| crystal | space group | functional | unit cell volume [Å³] | number of atoms in the cell | volume per atom [Å³] |
|---|---|---|---|---|---|
| BCaCo2P | I4mm | MS-B86bl | 136.3 | 10 | 13.63 |